Calculated properties

lithium metaplumbate (C2/c) by derived from AFQMC on cohesion (with the RPA's size correction) -> correlation component E<sub>coh</sub>^corr of the cohesive energy 1.97 eV/atom